| Formula | Space group | Theory | Remark | Result |
|---|---|---|---|---|
| LaO6Ra2W | R-3m, No. 166 | r²SCAN+U shifted to the HSE06 gap | - | computed onset above band gap 0.34 eV; onset of direct absorption at 10 per μm 1.27 eV; direct absorption at 589 nm 1.2 per μm; efficiency of an ideal solar cell 0.5 μm thick by direct absorption 16.7 % |
| SrHgNpBr6 | P312 | r²SCAN+rVV10 shifted to the HSE06 gap | - | computed onset above band gap 0.19 eV; onset of direct absorption at 10 per μm 1.19 eV; direct absorption at 589 nm 0.047 per μm; efficiency of an ideal solar cell 0.5 μm thick by direct absorption 15.7 % |
| FeLi4O6Pd | C2, No. 5 | r²SCAN+U shifted to the HSE06 gap | - | computed onset above band gap 0.19 eV; onset of direct absorption at 10 per μm 1.53 eV; direct absorption at 589 nm 1.8 per μm; efficiency of an ideal solar cell 0.5 μm thick by direct absorption 25.7 % |
| Sc3O3Se | R-3 | r²SCAN shifted to the HSE06 gap | - | computed onset above band gap 0.68 eV; onset of direct absorption at 10 per μm 1.59 eV; direct absorption at 589 nm 57 per μm; efficiency of an ideal solar cell 0.5 μm thick by direct absorption 12.4 % |
| TbPaMoO6 | P42nm | r²SCAN shifted to the HSE06 gap | 4f levels left out | computed onset above band gap 0.07 eV; onset of direct absorption at 10 per μm 1.96 eV; direct absorption at 589 nm 14 per μm; efficiency of an ideal solar cell 0.5 μm thick by direct absorption 18.7 % |
| LiO2 | Pbca, No. 61 | r²SCAN shifted to the HSE06 gap | - | computed onset above band gap 0.14 eV; onset of direct absorption at 10 per μm 2.25 eV; efficiency of an ideal solar cell 0.5 μm thick by direct absorption 21.8 % |
| C16H22N2O4S | P1, No. 1 | r²SCAN+rVV10 shifted to the HSE06 gap | - | computed onset above band gap 0.00 eV; onset of direct absorption at 10 per μm 2.53 eV; direct absorption at 589 nm 0.00 per μm; efficiency of an ideal solar cell 0.5 μm thick by direct absorption 12.1 % |
| Cl8Pu2V | C2/m, No. 12 | r²SCAN+U+rVV10 shifted to the HSE06 gap | - | computed onset above band gap 0.03 eV; onset of direct absorption at 10 per μm 4.48 eV; direct absorption at 589 nm 0.00 per μm; efficiency of an ideal solar cell 0.5 μm thick by direct absorption 14.7 % |
| O8PaRuV2 | Cmmm, No. 65 | r²SCAN+U shifted to the HSE06 gap | - | computed onset above band gap 0.04 eV; efficiency of an ideal solar cell 0.5 μm thick by direct absorption 29.2 % |
| AgMn2InSe4 | I-42m | r²SCAN+rVV10 shifted to the HSE06 gap | - | computed onset above band gap 0.07 eV; onset of direct absorption at 10 per μm 2.98 eV; direct absorption at 589 nm 0.00 per μm; efficiency of an ideal solar cell 0.5 μm thick by direct absorption 17.5 % |
| ordered K0.5Li0.5BeAs | P-3m1, No. 164 | r²SCAN shifted to the HSE06 gap | - | computed onset above band gap 0.42 eV; onset of direct absorption at 10 per μm 2.45 eV; direct absorption at 589 nm 0.00 per μm; efficiency of an ideal solar cell 0.5 μm thick by direct absorption 12.4 % |
| BaCrLaO6Ti | Pmma, No. 51 | r²SCAN+U shifted to the HSE06 gap | - | computed onset above band gap 0.50 eV; onset of direct absorption at 10 per μm 4.40 eV; direct absorption at 589 nm 0.00 per μm; efficiency of an ideal solar cell 0.5 μm thick by direct absorption 5.8 % |
| Ba4BiOSb | Cmcm, No. 63 | r²SCAN+rVV10 shifted to the HSE06 gap | - | computed onset above band gap 0.03 eV; onset of direct absorption at 10 per μm 2.00 eV; direct absorption at 589 nm 13 per μm; efficiency of an ideal solar cell 0.5 μm thick by direct absorption 31.4 % |
| KSeTbTe | R3m, No. 160 | r²SCAN+rVV10 shifted to the HSE06 gap | 4f levels left out | computed onset above band gap 0.93 eV; onset of direct absorption at 10 per μm 3.03 eV; direct absorption at 589 nm 0.00 per μm; efficiency of an ideal solar cell 0.5 μm thick by direct absorption 3.3 % |
| AgBr6KTc | P-31c, No. 163 | r²SCAN+rVV10 shifted to the HSE06 gap | - | computed onset above band gap 0.01 eV; onset of direct absorption at 10 per μm 2.33 eV; direct absorption at 589 nm 0.00 per μm; efficiency of an ideal solar cell 0.5 μm thick by direct absorption 14.5 % |
| B18ClLi7 | Amm2, No. 38 | r²SCAN shifted to the HSE06 gap | - | computed onset above band gap 0.90 eV; onset of direct absorption at 10 per μm 3.78 eV; direct absorption at 589 nm 0.00 per μm; efficiency of an ideal solar cell 0.5 μm thick by direct absorption 4.8 % |
| AsCl5 | Pmmn, No. 59 | r²SCAN+rVV10 shifted to the HSE06 gap | - | computed onset above band gap 0.39 eV; onset of direct absorption at 10 per μm 3.51 eV; direct absorption at 589 nm 0.00 per μm; efficiency of an ideal solar cell 0.5 μm thick by direct absorption 4.4 % |
| BiRbS2 | R3m, No. 160 | r²SCAN+rVV10 shifted to the HSE06 gap | - | computed onset above band gap 0.67 eV; onset of direct absorption at 10 per μm 2.96 eV; direct absorption at 589 nm 0.00 per μm; efficiency of an ideal solar cell 0.5 μm thick by direct absorption 8.2 % |
| α-INZr | - | r²SCAN+rVV10 shifted to the HSE06 gap | - | computed onset above band gap 0.22 eV; onset of direct absorption at 10 per μm 3.78 eV; direct absorption at 589 nm 0.00 per μm; efficiency of an ideal solar cell 0.5 μm thick by direct absorption 13.9 % |
| Cl6I5Sb | P-1, No. 2 | r²SCAN+rVV10 shifted to the HSE06 gap | - | computed onset above band gap 0.15 eV; onset of direct absorption at 10 per μm 3.09 eV; direct absorption at 589 nm 1.6 per μm; efficiency of an ideal solar cell 0.5 μm thick by direct absorption 18.8 % |
| Ba3S9SnU2 | P-3m1, No. 164 | r²SCAN+rVV10 shifted to the HSE06 gap | - | computed onset above band gap 0.29 eV; onset of direct absorption at 10 per μm 1.24 eV; direct absorption at 589 nm 9.7 per μm; efficiency of an ideal solar cell 0.5 μm thick by direct absorption 22.7 % |
| MnO4Sr | P21/c, No. 14 | r²SCAN+U shifted to the HSE06 gap | - | computed onset above band gap 0.02 eV; onset of direct absorption at 10 per μm 2.07 eV; direct absorption at 589 nm 15 per μm; efficiency of an ideal solar cell 0.5 μm thick by direct absorption 21.1 % |
| Bi2CdCs4 | R-3m, No. 166 | r²SCAN shifted to the HSE06 gap with spin–orbit coupling | - | computed onset above band gap 0.60 eV; onset of direct absorption at 10 per μm 1.68 eV; efficiency of an ideal solar cell 0.5 μm thick by direct absorption 16.2 % |
| Bi4Se5S | C2/m | r²SCAN+rVV10 shifted to the HSE06 gap | - | computed onset above band gap 0.57 eV; onset of direct absorption at 10 per μm 1.36 eV; direct absorption at 589 nm 43 per μm; efficiency of an ideal solar cell 0.5 μm thick by direct absorption 10.3 % |
| As3GeSi2 | C2/m, No. 12 | r²SCAN+rVV10 shifted to the HSE06 gap | - | computed onset above band gap 0.58 eV; onset of direct absorption at 10 per μm 2.49 eV; direct absorption at 589 nm 3.5 per μm; efficiency of an ideal solar cell 0.5 μm thick by direct absorption 18.8 % |
| NbSeI | R3m | r²SCAN+rVV10 shifted to the HSE06 gap | - | computed onset above band gap 0.25 eV; onset of direct absorption at 10 per μm 1.95 eV; direct absorption at 589 nm 20 per μm; efficiency of an ideal solar cell 0.5 μm thick by direct absorption 25.3 % |
| CsBiMgI6 | P312 | r²SCAN shifted to the HSE06 gap with spin–orbit coupling | - | computed onset above band gap 0.01 eV; onset of direct absorption at 10 per μm 2.61 eV; direct absorption at 589 nm 0.00 per μm; efficiency of an ideal solar cell 0.5 μm thick by direct absorption 12.2 % |
| KYCu2O4 | P4/mmm | r²SCAN shifted to the HSE06 gap | - | computed onset above band gap 0.87 eV; onset of direct absorption at 10 per μm 3.32 eV; direct absorption at 589 nm 0.00 per μm; efficiency of an ideal solar cell 0.5 μm thick by direct absorption 1.7 % |
| AgAsGeO5 | C2/c, No. 15 | r²SCAN shifted to the HSE06 gap | - | computed onset above band gap 0.76 eV; onset of direct absorption at 10 per μm 5.05 eV; direct absorption at 589 nm 0.00 per μm; efficiency of an ideal solar cell 0.5 μm thick by direct absorption 4.7 % |
| Ta4Rh5Sb5 | I-4 | r²SCAN shifted to the HSE06 gap | - | computed onset above band gap 0.56 eV; onset of direct absorption at 10 per μm 2.29 eV; direct absorption at 589 nm 0.44 per μm; efficiency of an ideal solar cell 0.5 μm thick by direct absorption 14.3 % |
| K4Np3S8Sc | R-3m, No. 166 | r²SCAN+rVV10 shifted to the HSE06 gap | - | computed onset above band gap 0.09 eV; onset of direct absorption at 10 per μm 1.79 eV; direct absorption at 589 nm 19 per μm; efficiency of an ideal solar cell 0.5 μm thick by direct absorption 30.0 % |
| Br2I4K2U | C2/m, No. 12 | r²SCAN+U shifted to the HSE06 gap | - | computed onset above band gap 0.19 eV; onset of direct absorption at 10 per μm 4.16 eV; direct absorption at 589 nm 0.00 per μm; efficiency of an ideal solar cell 0.5 μm thick by direct absorption 4.8 % |